Calculated properties

## tetragonal O₅PV₂
DFT (r2SCAN) results
exothermicity of the reaction with ice: 0.36 eV per molecule
first-step mass uptake from ice: 3.9 %